Calculated properties

With HSE06, we obtain for ordered GeSe0.75S0.25 (Pmn21) a cell volume (16 atoms) of 365.3 Å³ and a volume per atom of 22.83 Å³.
Calculations on Al3Au4Ca (P4/mmm) with r2SCAN yield a cell volume of 157.0 Å³ and a number of formula units Z of 1.